[r²SCAN] (011̄2) gamma-lead orthovanadate surface (remark: on (01−12), next to O and Pb): barrier to splitting gaseous H2 in r2SCAN = 0.646 eV, energy of H2's fragments side by side in r2SCAN = 0.46 eV, transition-state energy for splitting H2 in r2SCAN = 0.65 eV